{"formula": "AgInS2", "sg": "P-4m2", "xc": "LDA", "unit cell volume (4 atoms) [Å³]": 92.10}
{"formula": "InSnF7", "sg": "P21", "xc": "r²SCAN+rVV10", "unit cell volume (Z = 2) [Å³]": 235.8}
{"formula": "fcc zirconium", "xc": "HSE06", "unit cell volume [Å³]": 93.38, "number of atoms in the cell": 4}
{"formula": "ScSb₃Se₄Te₂", "sg": "Pm", "xc": "MACE-MPA-0+D3(BJ) (machine-learned potential)", "unit cell volume [Å³]": 274.1, "number of atoms in the cell": 10}
{"formula": "C14 Laves phase NbCo₂", "xc": "r²SCAN", "unit cell volume (Z = 4) [Å³]": 157.1}
{"formula": "CrB-type ZrAl", "xc": "r²SCAN", "unit cell volume (8 atoms) [Å³]": 157.0}
{"formula": "Cs2LiScF6", "sg": "Fm-3m", "xc": "r²SCAN", "unit cell volume [Å³]": 646.0, "number of atoms in the cell": 40}
{"formula": "LaSc₂Ga₃", "sg": "P4/mmm", "xc": "PBEsol", "unit cell volume [Å³]": 122.5, "number of atoms in the cell": 6}
{"formula": "Nb₂ZrTiO₈", "sg": "I4̄2m", "xc": "MACE-MPA-0 (machine-learned potential)", "unit cell volume [Å³]": 267.4, "number of atoms in the cell": 24}
{"formula": "SnCuO₂", "sg": "P4mm", "xc": "PBE+D3(BJ)", "unit cell volume [Å³]": 62.07, "number of atoms in the cell": 4}
{"formula": "Cd2P3I", "sg": "C2/c", "xc": "r²SCAN", "unit cell volume [Å³]": 582.0, "number of formula units Z": 4}
{"formula": "Y₃Al₃V₂O₁₂", "sg": "Ia3̄d", "xc": "r²SCAN+U", "unit cell volume (160 atoms) [Å³]": 1813}
{"formula": "BaMnRhP₂", "sg": "I4̄m2", "xc": "MS-B86bl", "unit cell volume (Z = 2) [Å³]": 192.1}
{"formula": "SnV₂I₆", "sg": "P3̄1m", "xc": "r²SCAN+rVV10", "unit cell volume [Å³]": 313.1, "number of atoms in the cell": 9}
{"formula": "Tl₄Nb₂S₁₁", "sg": "P1̄", "xc": "PBE", "unit cell volume [Å³]": 965.6, "number of formula units Z": 2}
{"formula": "TiTa2NbO8", "sg": "Immm", "xc": "PBEsol", "unit cell volume (24 atoms) [Å³]": 273.7}
{"formula": "In₄Al₄NAs₇", "sg": "R3m", "xc": "PBEsol", "unit cell volume (hexagonal axes, 48 atoms) [Å³]": 1137}
{"formula": "KGeP", "sg": "P6₃mc", "xc": "r²SCAN", "unit cell volume (6 atoms) [Å³]": 151.0}
{"formula": "Sn₂Pb₂SSe₂Te", "sg": "Pmmm", "xc": "PET-OMat-S (machine-learned potential)", "unit cell volume (8 atoms) [Å³]": 236.7}
{"formula": "GeSnO₂", "sg": "Cmc2₁", "xc": "LDA", "unit cell volume [Å³]": 240.9, "number of atoms in the cell": 16}
{"formula": "Ba₂MgIn₃Ge₄", "sg": "P4̄m2", "xc": "r²SCAN", "unit cell volume [Å³]": 265.5, "number of formula units Z": 1}
{"formula": "DyRu₂Ge₂", "sg": "I4/mmm", "xc": "r²SCAN", "unit cell volume [Å³]": 175.5, "number of formula units Z": 2}
{"formula": "BaSrNb2O6", "sg": "P4/mmm", "xc": "PBEsol", "unit cell volume [Å³]": 132.7, "number of formula units Z": 1}
{"formula": "YZn4Ga2", "sg": "Cmmm", "xc": "r²SCAN", "unit cell volume [Å³]": 236.3, "number of atoms in the cell": 14}
{"formula": "Ca6Bi3O2", "sg": "I4/mmm", "xc": "r²SCAN+rVV10", "unit cell volume [Å³]": 566.3, "number of atoms in the cell": 22}
{"formula": "CuAuO₂", "sg": "R3̄m", "xc": "PBEsol", "unit cell volume (hexagonal axes, Z = 3) [Å³]": 171.4}
{"formula": "SrTe (strontium telluride)", "sg": "F4̄3m", "xc": "PET-MAD-S 1.6 (machine-learned potential)", "unit cell volume (Z = 4) [Å³]": 408.9}
{"formula": "YSc₃Ga₂N₆", "sg": "P2/m", "xc": "r²SCAN+SOC", "unit cell volume (Z = 1) [Å³]": 137.0, "volume per atom [Å³]": 11.42}
{"formula": "RbAg₂TaTe₄", "sg": "I4̄2m", "xc": "r²SCAN+rVV10", "unit cell volume [Å³]": 549.1, "number of formula units Z": 2, "volume per atom [Å³]": 34.32}
{"formula": "KMgLaMoO6", "sg": "F-43m", "xc": "vdW-DF-cx", "unit cell volume [Å³]": 490.8, "number of formula units Z": 4}
{"formula": "Zr₂Ni", "sg": "I4/mcm", "xc": "EAM (force field)", "unit cell volume [Å³]": 213.4, "number of atoms in the cell": 12}
{"formula": "KNaFeO(PO4)", "sg": "Ama2", "xc": "r²SCAN", "unit cell volume [Å³]": 564.5, "number of atoms in the cell": 36, "volume per atom [Å³]": 15.68}